Calculated properties

- HZO (HfZrO4) [P2_1/c]: r²SCAN cell volume V (12 atoms) 151.7 Å³
- monoclinic ScCrO2 [P2/c]: r²SCAN conventional cell volume 105.4 Å³, number of atoms in the cell 8
- Si [Ia-3]: SCC-DFTB (tight binding) unit cell volume (16 atoms) 296.3 Å³, volume per atom 18.52 Å³
- orthorhombic HgAsNI2 [Amm2]: rev-vdW-DF2 unit-cell volume (10 atoms) 324.2 Å³
- SrHfNbVO8 [Cm]: HSE12s+SOC volume of the conventional unit cell (24 atoms) 385.2 Å³, volume per atom 16.05 Å³
- trigonal Sr6Ca2YO9 [P-31m]: r²SCAN+rVV10 volume of the conventional unit cell 283.0 Å³, number of atoms in the cell 18
- Pd2In3 [P-3m1]: HSE06 conventional cell volume (5 atoms) 100.5 Å³
- monoclinic KInGa2I4 [P2/m]: r²SCAN+rVV10 unit cell volume 305.5 Å³, number of formula units Z 1, volume per atom 38.19 Å³
- V7Sn [I4/mmm]: HISS volume of the unit cell 221.2 Å³, number of formula units Z 2
- Sn2ZnSe3 [P-3m1]: PBE unit cell volume (Z = 1) 148.9 Å³
- tetragonal lithium oxide (Li2O) [P4_2/mnm]: OFR2 unit cell volume (6 atoms) 56.26 Å³
- monoclinic Mg3Zn3GeO8 [C2/m]: LDA unit cell volume (30 atoms) 296.8 Å³, volume per atom 9.892 Å³
- In2TeS [Ima2]: MACE-MPA-0 (machine-learned potential) (remark: doubtful: it relaxed to a cell whose proportions differ from the given one's by over 8%) volume of the unit cell (16 atoms) 514.8 Å³
- triclinic C14H24CuN2O10S4 [P-1]: r²SCAN+rVV10 unit cell volume (Z = 1) 530.8 Å³
- lutetium hafnate pyrochlore: r²SCAN+rVV10 unit-cell volume (Z = 8) 1104 Å³, volume per atom 12.54 Å³
- cubic TiAgZnAl [F-43m]: PBEsol volume of the unit cell (Z = 4) 247.5 Å³
- rhombohedral K3Na3SnI8 [R-3m]: r²SCAN+rVV10 volume of the conventional unit cell (hexagonal axes) 1778 Å³, number of formula units Z 3
- monoclinic Ag2HgPbS2Te2 [C2]: r²SCAN unit-cell volume (Z = 2) 475.2 Å³
- cubic Ag3VTe4 [P-43m]: r²SCAN cell volume (8 atoms) 262.2 Å³
- Pb2TiRuO6 [I4/m]: r²SCAN conventional cell volume 244.8 Å³, number of atoms in the cell 20
- MgNbPt2 [P4/mmm]: r²SCAN cell volume V (4 atoms) 63.30 Å³
- tetragonal BaTh2SeS4 [I4/mcm]: r²SCAN unit cell volume (Z = 4) 855.0 Å³, volume per atom 26.72 Å³
- AgCuZnSiSe4 [I-4]: HSE06 unit cell volume (16 atoms) 367.1 Å³
- rhombohedral SrTa2O3(BO3)2 [R32]: r²SCAN unit cell volume (hexagonal axes, Z = 3) 502.7 Å³
- tetragonal Ba2Pt2InSnGe4 [P4mm]: HSEsol volume of the conventional unit cell (Z = 1) 226.4 Å³, volume per atom 22.64 Å³
- cubic LaPdSn [F-43m]: PBEsol unit-cell volume (Z = 4) 310.9 Å³, volume per atom 25.91 Å³
- orthorhombic Mg2Pd2Al [Immm]: LDA cell volume V 167.2 Å³, number of atoms in the cell 10
- LiZr3Pt2N [Fd-3m]: r²SCAN unit cell volume (Z = 16) 1753 Å³
- hexagonal Ti3Co3Si2Ge [P-6]: CHGNet 0.3.0 (machine-learned potential) conventional cell volume (Z = 1) 120.1 Å³
- Ba2YInTe5 [Cmc21]: r²SCAN volume of the conventional unit cell (36 atoms) 1346 Å³
- tetragonal indium phosphide (InP) [I4/mcm]: PBEsol cell volume V 321.5 Å³, number of atoms in the cell 16
- hexagonal Ti2TaCu6 [P6/mmm]: optB88-vdW unit cell volume 120.3 Å³, number of atoms in the cell 9